| Crystal | Symmetry | Functional | Result |
|---|---|---|---|
| Al2Ga2InSb5 | Imm2 | PET-OMAD-S (machine-learned potential) | unit cell volume 597.5 Å³; number of atoms in the cell 20; volume per atom 29.88 Å³ |
| Zn2SnPSb | P4mm | GGA-PBE | unit cell volume (Z = 1) 126.0 Å³; volume per atom 25.21 Å³ |
| In2AgZr2 | C2/m | r²SCAN | cell volume (20 atoms) 425.2 Å³ |
| Ti2NiAl8 | P4/mmm | HSEsol | unit cell volume (11 atoms) 165.3 Å³ |
| Cd2RbCsAs2 | P-3m1 | HSE06 | unit cell volume 204.8 Å³; number of formula units Z 1 |
| cubic zirconium carbide | - | GGA-PBEsol | unit cell volume (Z = 4) 102.3 Å³; volume per atom 12.78 Å³ |
| Co8MoWTa2 | P3m1 | r²SCAN | conventional cell volume 150.7 Å³; number of formula units Z 1 |
| Cd5SSe2Te2 | I4mm | LDA+SOC | unit cell volume 460.2 Å³; number of atoms in the cell 20 |